First-principles data

Within r2SCAN, Sc₃MgO (space group No. 47) is found to have a field gradient Vzz (Mg) of 1.52 ×10²¹ V/m², a field gradient's asymmetry (Mg) of 0.39, a quadrupole coupling size (Mg) of 7.30 MHz, a highest NQR line (Mg) of 2.13 MHz, a field gradient Vzz (O) of -2.44 ×10²¹ V/m² and a field gradient's asymmetry (O) of 0.31.
Within r2SCAN+rVV10, MnSnTe₂ (space group No. 166) is found to have a field gradient Vzz (Mn) of 0.26 ×10²¹ V/m², a field gradient's asymmetry (Mn) of 0.00, a quadrupole coupling size (Mn) of 2.09 MHz, a highest NQR line (Mn) of 0.627 MHz, a field gradient Vzz (Sn) of -0.20 ×10²¹ V/m² and a field gradient's asymmetry (Sn) of 0.00.
Within r2SCAN, RhPd₈Ag₂ (space group No. 12) is found to have a field gradient Vzz (Rh) of 1.37 ×10²¹ V/m², a field gradient's asymmetry (Rh) of 0.74, a field gradient Vzz (Ag) of -0.68 ×10²¹ V/m² and a field gradient's asymmetry (Ag) of 0.62.
Within r2SCAN, Hf₂Mn₃Al (space group No. 194) is found to have a field gradient Vzz (Hf) of 2.55 ×10²¹ V/m², a field gradient's asymmetry (Hf) of 0.55, a quadrupole coupling size (Hf) of 208 MHz, a highest NQR line (Hf) of 43.1 MHz, a field gradient Vzz (Mn) of 3.14 ×10²¹ V/m² and a field gradient's asymmetry (Mn) of 0.25.